Computed values

compound; symmetry; theory; remark; result
iron(III) tantalate; Pnc2, no. 30; r2SCAN+SOC; -; magnetocrystalline anisotropy energy 0.13 meV per magnetic atom
CsPSeS2; Immm, no. 71; DFT-HSE06; -; "calculated direct band gap 2.51 eV; calculated E_g^SOC 2.48 eV"
C5H9NO6S; P-1, no. 2; r2SCAN+rVV10; -; "average C Bader charge 1.09 e; average H Bader charge 0.35 e; average O Bader charge -1.25 e; average N Bader charge -1.16 e; average S Bader charge 0.04 e"
V3Si–InGaAs2(110) interface; -; r2SCAN with HSE06 band edges; "this method failed a lab check: a barrier's change between two contacts on one III–V crystal; this method failed a lab check: a barrier's change between two nitrides or other such compounds on Si or Ge"; "n-type Schottky barrier height -0.14 eV; p-type Schottky barrier height 0.66 eV"